Ag3RuBr2F6 (space group C2/m) by r²SCAN => 2p orbital population per F atom (occupied states) 5.5, VBM-referenced center of mass of the occupied F 2p partial DOS -4.90 eV
Ta2Mo3S10 (space group Cm) by MACE-MPA-0 (machine-learned potential) (remark: doubtful: it includes the strain energy of another functional's geometry) => heat of formation -0.93 eV atom⁻¹
Cr2VS4 (space group Cm) by r²SCAN => energy above the convex hull 45 meV per atom, atomisation energy per atom 4.46 eV atom⁻¹, D_calc 4.06 g cm⁻³
Na2AgNbSe4 (space group I-42m) by HSE => calculated electronic band gap 1.71 eV
MgAu2Bi (space group P4/mmm), neutral Bi vacancy, 32-atom cell by r²SCAN => density of states N(E) averaged over approximately E_F ± 0.4 eV 0.338 states/eV per atom
CsRbAg2HfTe4 (space group P2) by r²SCAN+rVV10 => average Bader charge of Cs 0.77 e, average Bader charge of Rb 0.81 e, average Bader charge of Ag 0.04 e, average Bader charge of Hf 1.72 e, average Bader charge of Te -0.85 e
CmTeCl (space group P4/nmm), at 600 K by r²SCAN+rVV10 => κ_lat 1.7 W m-1 K-1, isotopically pure lattice thermal conductivity 1.7 W m-1 K-1, polycrystalline lattice thermal conductivity (100 nm grain size) 1.5 W m-1 K-1, lattice heat diffusivity 1.1 mm²/s, volumetric heat capacity at constant volume 1.56 MJ/(m³ K), mode-heat-capacity-weighted average anharmonic linewidth as a percentage of frequency 5.0
HgIn4P5 (space group I-4) by r²SCAN+rVV10 => shear modulus G 23 GPa, elastic modulus 62 GPa